Computed values

Formula, Symmetry, System, Method, Result
Mn3PtH, P-4m2, -, DFT-r2SCAN, root-mean-square band velocity at EF 3.38 10⁵ m/s
ZB InP, -, -3% uniaxial strain along [001], CHGNet 0.3.0 (machine-learned potential), total energy per atom referenced to zero strain 1.234 meV per atom; applied uniaxial stress (σ > 0 for tension) -0.453 GPa
CrK₂S₂, Cmc2₁, -, DFT-PBE, cell volume per atom 26.3 Å³ per atom
K₃BH₄Cl₂, I-4m2, -, the Bethe-Salpeter equation (on r2SCAN's bands), BSE binding energy of the lowest singlet exciton 1.447 eV; energy separation from S1 to the first bright excitonic state 0.000 meV; total oscillator strength f_tot of the first bright exciton 5.43 per nm³; lowest bright exciton oscillator strength for optimally polarised light 8.1 per nm³; exciton singlet–triplet splitting 202.8 meV
Lu₂Sr₃O₅Br₂, I4/mmm, -, DFT-HSE06, computed energy band gap 4.83 eV
YCoGa, P-62m, -, DFT-r2SCAN, largest atomic magnetic moment 1.31 μ_B; μ_0M_s 0.00 T; absolute spin polarisation at the Fermi level 0.0 %
anti-K2NiF4-type K₄OBr₂, -, -, vdW-DF-cx, density 2.53 g/cm3; energy above the convex hull of competing phases 0 meV per atom
RuIr₂Si, Pnma, -, DFT-r2SCAN, density 15.70 g/cm3; energy above the convex hull of competing phases 145 meV per atom; atomisation energy per atom 6.60 eV/atom; D(EF) 0.70 per eV per atom